{"compound": "Sr2Pt4ZnSi3", "space_group": "P-4m2", "method": "r²SCAN", "lightness (L*)": 78, "color coordinate a*": 2, "b* (CIELAB color)": 2, "chroma C*": 3}
{"compound": "La2PtZn3", "space_group": "Pmm2", "method": "r²SCAN", "R at λ = 450 nm [%]": 49, "R at λ = 550 nm [%]": 56, "R at λ = 633 nm [%]": 67, "R at λ = 650 nm [%]": 68}
{"compound": "TeO2", "space_group": "C2", "system": "T = 300 K", "method": "r²SCAN", "a-axis lattice thermal conductivity of a single 100 nm grain [W/m·K]": 1.3, "b-axis κ_ph within one 100 nm crystallite [W/m·K]": 0.80, "c-axis κ_ph within one 100 nm crystallite [W/m·K]": 1.6}
{"compound": "TaMnFe4", "space_group": "F-43m", "method": "r2SCAN with spin–orbit coupling", "μ₀M_spin [T]": 1.79}
{"compound": "Sc3Mg2Zr3", "space_group": "Immm", "method": "r²SCAN", "elastic stiffness constant C11 [GPa]": 93.6, "elastic stiffness constant C12 [GPa]": 44.9, "elastic stiffness constant C13 [GPa]": 52.8, "elastic stiffness constant C22 [GPa]": 97.3, "elastic stiffness constant C23 [GPa]": 49.4, "elastic stiffness constant C33 [GPa]": 81.6}
{"compound": "CuAuAl2Se4", "space_group": "I-42m", "method": "r2SCAN with spin–orbit coupling", "spin-orbit-induced spin splitting in the valence band [meV]": 0.00, "VB spin-splitting coefficient α [eV Å]": 0.08, "conduction-band spin splitting [meV]": 0.00, "spin-splitting strength α in the conduction band [eV Å]": 0.27}
{"compound": "alpha-BeCl2", "system": "substitutional scandium impurity at the beryllium site", "method": "r2SCAN+rVV10 with HSE06 band edges", "trap level E_t − E_v (1+/0) [eV]": 4.32, "trap depth E_c − E_t (1+/0) [eV]": 3.53, "trap level E_t − E_v (0/1-) [eV]": 6.60, "trap depth E_c − E_t (0/1-) [eV]": 1.25, "trap level E_t − E_v (1-/2-) [eV]": 7.74, "trap depth E_c − E_t (1-/2-) [eV]": 0.11}
{"compound": "cubic Fe(110)/cubic MgO(100), lattice match 2", "expt.": "Fe on MgO: Schottky barrier for electrons = 3.83 eV (from measured valence offset and MgO gap 7.83 eV, XPS core-level), Schottky barrier for holes = 4 eV (insulating MgO film, Fermi level to MgO valence band, XPS core-level)", "method": "r2SCAN+rVV10 with HSE06 band edges", "remark": "this method failed a lab check: a barrier's change between two metals on one substrate", "φ_Bn [eV]": 3.25, "φ_Bp [eV]": 3.44}
{"compound": "(104)-oriented Ir4Ge5 surface", "space_group": "P-4c2", "method": "r2SCAN+rVV10", "remark": "may be polar", "specific surface energy [J m⁻²]": 1.79}
{"compound": "Sc3HfSiO4(AsO4)3", "space_group": "P-4m2", "system": "neutral oxygen-site vacancy, oxygen-rich environment", "method": "r²SCAN", "formation enthalpy [eV]": 2.51}
{"compound": "TiCu2", "space_group": "Cmcm", "system": "-0.75% uniaxial deformation along [001]", "method": "EAM (force field)", "remark": "doubtful: it relaxed to a cell whose proportions differ from the given one's by over 8%", "atomic volume [Å^3/atom]": 13.9}
{"compound": "Ta2Pd", "space_group": "Fmmm", "method": "r²SCAN", "nearest-neighbour Ta–Pd distance [Å]": 2.78}
{"compound": "K2Pd2CoS4", "space_group": "Fmmm", "system": "alternating spin-up and spin-down (010) planes", "method": "HSE06", "maximum local spin moment [μB]": 1.077}
{"compound": "BeZnS2", "space_group": "Pmn2_1", "method": "WC", "remark": "doubtful: it includes the strain energy of another functional's geometry", "ΔE (vs. P-4m2 phase) [meV per atom]": -7.07}
{"compound": "K2NiWO2(PO4)2", "space_group": "P4_12_12", "method": "r2SCAN+U shifted to the HSE06 gap", "refractive index in the long-wavelength limit": 1.75, "electronic part of the relative permittivity (ε_el)": 3.07, "optical constant n at 589 nm": 1.79, "long-wavelength refractive-index anisotropy": 0.042, "Δn at 589 nm": 0.048, "Abbe number": 30}
{"compound": "HfTi4Ta", "space_group": "C2/m", "method": "r²SCAN", "partial DOS of Hf 5d states at E_F per eV and Hf atom": 1.06, "partial DOS of Ti 3d states at E_F per eV and Ti atom": 1.11, "partial DOS of Ta 5d states at E_F per eV and Ta atom": 0.90}